crystal	space group	functional	result
Ga2Al2P2AsSb	Pmm2, orthorhombic	DFT (LDA)	conventional cell volume 178.6 Å³; number of atoms in the cell 8
Co3KGeAs2	Fmmm, orthorhombic	DFT-r2SCAN	conventional cell volume 1160 Å³; number of atoms in the cell 56; volume per atom 20.72 Å³